{"compound": "Sb4As2TeS3", "space_group": "Cm", "method": "HSE06+D3", "minimum distance from Sb to its nearest neighbors [angstrom]": 2.416, "maximum distance from Sb to its first-shell neighbors [angstrom]": 2.816}